[SevenNet-0+D3(BJ) (machine-learned potential)] Sb4SSe3Te2 (Cm), sheet, 2 layers: cleavage energy = 0.41 J/m2
[PBE+D3(BJ)] WSeTe (Pm), isolated sheet, 1 monolayer: cleavage energy = 0.59 J/m2
[optB88-vdW] PtPBr (P3m1), sheet, 5 layers (remark: doubtful: it includes the strain energy of another functional's geometry): cleavage energy = 0.30 J/m2
[PBE+D3(BJ)] BiSbI₆ (R3), isolated sheet, 2L: cleavage energy = 0.22 J/m2
[PET-OMAD-S+D3(BJ) (machine-learned potential)] BiSbSeTe₂ (R3m), isolated sheet, 2L: cleavage energy = 0.71 J/m2
[PET-MAD-S 1.6+D3(BJ) (machine-learned potential)] ZnBi₂Se₄ (R3̄m), isolated sheet, 1 monolayer: cleavage energy = 0.38 J/m2
[PBE+D3(BJ)] Mo2SeTe3 (Pm), sheet, 1 layer: cleavage energy = 0.57 J/m2
[PBE+D3(BJ)] Sb₂Se₃ (Pnma), isolated sheet, 1 monolayer: cleavage energy = 0.55 J/m2
[PBE+D3(BJ)] Sc2Te3 (R-3m), sheet, 2 layers: cleavage energy = 0.45 J/m2
[PET-OMat-S+D3(BJ) (machine-learned potential)] Sb₂SeTe₂ (R3m), isolated sheet, 1 monolayer: cleavage energy = 0.40 J/m2
[PBE+D3(BJ)] delta-GaSe (P63mc), sheet, 2 layers: cleavage energy = 0.30 J/m2
[r2SCAN+rVV10] HfTaTe₄ (P2/m), isolated sheet, 1 monolayer: cleavage energy = 0.35 J/m2